Calculated properties

compound & symmetry & method & net magnetic moment [μB per formula unit] \\
\hline
FeNb$_{2}$ & I4/mmm, No. 139 & N12 & 0.77 \\